Calculated properties

crystal	symmetry	method	result
triclinic C₂₀H₁₄CdN₁₆S₂	P1̄	r2SCAN+rVV10	⟨q_Bader⟩(Cd) 1.37 e; ⟨q_Bader⟩(C) 0.67 e; ⟨q_Bader⟩(N) -1.08 e; ⟨q_Bader⟩(H) 0.16 e; ⟨q_Bader⟩(S) 0.14 e
orthorhombic LaLiNp₂O₈	Cmmm	r2SCAN+U	⟨q_Bader⟩(Li) 0.93 e; ⟨q_Bader⟩(La) 2.23 e; ⟨q_Bader⟩(Np) 2.83 e; ⟨q_Bader⟩(O) -1.10 e
orthorhombic HNS₇	Pnma	r2SCAN+rVV10	⟨q_Bader⟩(N) -1.39 e; ⟨q_Bader⟩(H) 0.45 e; ⟨q_Bader⟩(S) 0.13 e
orthorhombic AlMg₅Pd₆	Immm	r²SCAN	⟨q_Bader⟩(Mg) 1.59 e; ⟨q_Bader⟩(Pd) -1.60 e; ⟨q_Bader⟩(Al) 1.64 e
tetragonal Ni₅TaZn₂	I4/mmm	r²SCAN	⟨q_Bader⟩(Ta) 1.36 e; ⟨q_Bader⟩(Ni) -0.35 e; ⟨q_Bader⟩(Zn) 0.20 e
tetragonal Fe₂Pt₉Ti	P4/mmm	r²SCAN	⟨q_Bader⟩(Ti) 1.70 e; ⟨q_Bader⟩(Fe) 1.04 e; ⟨q_Bader⟩(Pt) -0.42 e
tetragonal CoF₆LiTl	P4₂nm	r2SCAN+U	⟨q_Bader⟩(Li) 0.93 e; ⟨q_Bader⟩(Tl) 1.95 e; ⟨q_Bader⟩(Co) 1.56 e; ⟨q_Bader⟩(F) -0.74 e
trigonal Ni₁₀P₃Sn	P3̄m1	r²SCAN	⟨q_Bader⟩(Ni) 0.07 e; ⟨q_Bader⟩(Sn) 0.52 e; ⟨q_Bader⟩(P) -0.42 e
NaAsF6	Fm-3m	r²SCAN	⟨q_Bader⟩(Na) 0.93 e; ⟨q_Bader⟩(As) 3.30 e; ⟨q_Bader⟩(F) -0.71 e
skutterudite Os₄P₁₂Y	-	r²SCAN	⟨q_Bader⟩(Y) 1.92 e; ⟨q_Bader⟩(Os) 0.01 e; ⟨q_Bader⟩(P) -0.16 e
MoNi14Pt	Amm2	r²SCAN	⟨q_Bader⟩(Mo) 0.82 e; ⟨q_Bader⟩(Ni) 0.00 e; ⟨q_Bader⟩(Pt) -0.81 e
cubic Cu₁₃MoS₁₆Si₃	P4̄3n	r²SCAN	⟨q_Bader⟩(Cu) 0.57 e; ⟨q_Bader⟩(Mo) 1.30 e; ⟨q_Bader⟩(Si) 2.62 e; ⟨q_Bader⟩(S) -1.03 e
hexagonal C₂GaSc₄Si	P6̄m2	r²SCAN	⟨q_Bader⟩(Sc) 1.66 e; ⟨q_Bader⟩(Ga) -1.10 e; ⟨q_Bader⟩(Si) -1.16 e; ⟨q_Bader⟩(C) -2.19 e
orthorhombic CaPd₂Zn₃	Cmcm	r²SCAN	⟨q_Bader⟩(Ca) 1.43 e; ⟨q_Bader⟩(Pd) -0.82 e; ⟨q_Bader⟩(Zn) 0.07 e
orthorhombic ordered BaTe₀.₈S₀.₂	Immm	r2SCAN+rVV10	⟨q_Bader⟩(Ba) 1.42 e; ⟨q_Bader⟩(Te) -1.40 e; ⟨q_Bader⟩(S) -1.49 e
trigonal NiO₆V₂	P3̄1m	r2SCAN+U	⟨q_Bader⟩(Ni) 1.46 e; ⟨q_Bader⟩(V) 2.38 e; ⟨q_Bader⟩(O) -1.03 e
monoclinic ordered TiGe₀.₂₅Si₀.₇₅	P2₁/m	r²SCAN	⟨q_Bader⟩(Ti) 1.26 e; ⟨q_Bader⟩(Ge) -1.29 e; ⟨q_Bader⟩(Si) -1.24 e
monoclinic Br₅CdRbSn	C2/c	r2SCAN+rVV10	⟨q_Bader⟩(Rb) 0.87 e; ⟨q_Bader⟩(Cd) 1.03 e; ⟨q_Bader⟩(Sn) 1.21 e; ⟨q_Bader⟩(Br) -0.62 e
orthorhombic Au₅K₇O₂	Immm	r²SCAN	⟨q_Bader⟩(K) 0.79 e; ⟨q_Bader⟩(Au) -0.61 e; ⟨q_Bader⟩(O) -1.24 e
CsTaS3	Pnma	r2SCAN+rVV10	⟨q_Bader⟩(Cs) 0.84 e; ⟨q_Bader⟩(Ta) 2.11 e; ⟨q_Bader⟩(S) -0.98 e
monoclinic Au₂Br₈Cd	C2/c	r2SCAN+rVV10	⟨q_Bader⟩(Cd) 1.08 e; ⟨q_Bader⟩(Au) 0.55 e; ⟨q_Bader⟩(Br) -0.27 e
Ba4Pd3O9	P1	r²SCAN	⟨q_Bader⟩(Ba) 1.58 e; ⟨q_Bader⟩(Pd) 1.18 e; ⟨q_Bader⟩(O) -1.10 e
trigonal AgCeCl₆Na	P3̄1c	r2SCAN+rVV10	⟨q_Bader⟩(Na) 0.89 e; ⟨q_Bader⟩(Ag) 0.66 e; ⟨q_Bader⟩(Ce) 2.22 e; ⟨q_Bader⟩(Cl) -0.63 e
TiTaAl	Pnma	r²SCAN	⟨q_Bader⟩(Ti) 1.03 e; ⟨q_Bader⟩(Ta) -0.78 e; ⟨q_Bader⟩(Al) -0.25 e